formula, space group, system, method, frequency ω at which the normalized cumulative κL of 100 nm grains reaches 50% [cm⁻¹], frequency ω at which the normalized cumulative κL of 100 nm grains reaches 90% [cm⁻¹]
titanium(III) oxide chloride, Pmmn, calculated at 600 K, r2SCAN+U+rVV10, 133, 562